NaNpSnBr6 (space group P-31c)
functional: r²SCAN+U
energy above hull: 42 meV/atom
density: 4.62 g/cm³

CeGeRbS$_4$ (space group P2$_1$/m)
functional: r²SCAN+rVV10
energy above hull: 0.0 meV/atom
cohesive energy: 4.56 eV/atom
density: 3.79 g/cm³